Calculated properties

Crystal	Space group	Functional	Mean distance from the Cu site to its 6 nearest neighbours [Å]
Cu3I2ClBr6	C2/m	DFT (r2SCAN)	2.727